Calculated properties

Formula & Symmetry & Theory & Result \\
\hline
Ga3AsP2 & #36 & PET-OMAD-S (machine-learned potential) & unit cell volume (24 atoms) 501.7 Å³ \\
Ca2ZnAl6 & #12 & DFT-LDA & unit cell volume (18 atoms) 343.3 Å³; volume per atom 19.07 Å³ \\